Calculated properties

According to HSE06+SOC, mobile holes (h⁺) in Ga2Al2As2O9 [Pbam] has a Seebeck coefficient S at T = 600 K and doping concentration 1e+18 cm⁻³ of 815 uV/K, a Seebeck coefficient S at T = 600 K and doping concentration 1e+19 cm⁻³ of 617 uV/K, a Seebeck coefficient S at T = 600 K and doping concentration 1e+20 cm⁻³ of 419 uV/K and a Seebeck coefficient S at T = 600 K and doping concentration 1e+21 cm⁻³ of 220 uV/K.
According to r2SCAN+SOC, n-type conduction in Ca3PbH2 [Cmcm] (remark: The undoped crystal's own electrons and holes change the coefficient by 10 μV/K or more up to 10¹⁸ per cm³ at 300 K, up to 10¹⁹ at 600 K and up to 10¹⁹ at 900 K, and the second set's often at heavier doping and lower temperature too. Those values hang on the gap, and on giving electrons and holes the same relaxation time. r2SCAN usually makes a gap too narrow. HSE06 gives these bands a gap of 0.26 eV) has a Seebeck coefficient S at T = 600 K and doping concentration 1e+18 cm⁻³ of -95 uV/K, a Seebeck coefficient S at T = 600 K and doping concentration 1e+19 cm⁻³ of -178 uV/K and a Seebeck coefficient S at T = 600 K and doping concentration 1e+20 cm⁻³ of -102 uV/K.
At the r2SCAN+SOC level, n-type conduction in UH12C8O6 [P-1] (remark: The electrons are so heavy that they may hop rather than move in bands, which the calculation assumes) shows a Seebeck coefficient S at T = 600 K and doping concentration 1e+18 cm⁻³ of -786 uV/K, a Seebeck coefficient S at T = 600 K and doping concentration 1e+19 cm⁻³ of -588 uV/K, a Seebeck coefficient S at T = 600 K and doping concentration 1e+20 cm⁻³ of -389 uV/K and a Seebeck coefficient S at T = 600 K and doping concentration 1e+21 cm⁻³ of -183 uV/K.
According to HSE06+SOC, n-type conduction in BiSe2 [C2/m] has a Seebeck coefficient S at T = 600 K and doping concentration 1e+18 cm⁻³ of -523 uV/K, a Seebeck coefficient S at T = 600 K and doping concentration 1e+19 cm⁻³ of -334 uV/K, a Seebeck coefficient S at T = 600 K and doping concentration 1e+20 cm⁻³ of -181 uV/K and a Seebeck coefficient S at T = 600 K and doping concentration 1e+21 cm⁻³ of -60 uV/K.